Computed values

zinc-blende ZnS [F-43m], Al on Zn's site next to a vacancy of S
functional: HSE06
pairing energy (Al_Zn• + Va_S•• ⇌ (Al_Zn-Va_S)•••, energy cost of separating the pair): -1.57 eV
pairing energy (Al_Zn• + Va_S× ⇌ (Al_Zn-Va_S)•, energy cost of separating the pair): -0.28 eV
pairing energy (Al_Zn• + Va_S′′ ⇌ (Al_Zn-Va_S)′, energy cost of separating the pair): 0.91 eV

cubic yttrium(III) oxide [Ia-3], Al_Y-Si_Y associate
functional: HSE06
remark: the host may rearrange around Al_Y–Si_Y(+3)
pairing energy (Al_Y• + Si_Y•• ⇌ (Al_Y-Si_Y)•••, energy cost of separating the pair): 0.68 eV

monoclinic hafnium dioxide, W_Hf-Y_Hf associate
functional: HSE06
remark: the host may rearrange around Y_Hf(+1)
pairing energy (Fermi level at the host's own trapped hole's level, energy cost of separating the pair): 0.10 eV

wurtzite aluminum nitride, Mg_Al-O_N associate
functional: PBE0
pairing energy (Mg_Al× + O_N• ⇌ (Mg_Al-O_N)•, energy cost of separating the pair): 0.57 eV
pairing energy (Mg_Al′ + O_N• ⇌ (Mg_Al-O_N)×, energy cost of separating the pair): 1.15 eV

wurtzite zinc(II) oxide, Na_Zn-S_O associate
functional: r²SCAN
remark: a level of Na_Zn may be missing
pairing energy (Na_Zn′ + S_O× ⇌ (Na_Zn-S_O)′, energy cost of separating the pair): -0.15 eV

hexagonal gallium(III) nitride, Sc_Ga-Gaᵢ associate
functional: HSE06
remark: the host may rearrange around Sc_Ga–Ga_i(0)
pairing energy (neutral defects, energy cost of separating the pair): 0.39 eV

diamond cubic silicon [Fd-3m], C_Si-Coᵢ associate
functional: HSE06
pairing energy (p-type limit, EF = Ev, energy cost of separating the pair): -0.22 eV
pairing energy (EF = Ev + Eg/2, energy cost of separating the pair): -0.18 eV
pairing energy (n-type limit, EF = Ec, energy cost of separating the pair): 0.34 eV
pairing energy (neutral defects, energy cost of separating the pair): 0.34 eV

zincblende gallium(III) phosphide, Zn_Ga-Va_Ga associate
functional: HSE06
remark: Zn_Ga–v_Ga can rearrange into a lower defect; v_Ga can rearrange into a lower defect
pairing energy (n-type limit, EF = Ec, energy cost of separating the pair): -1.01 eV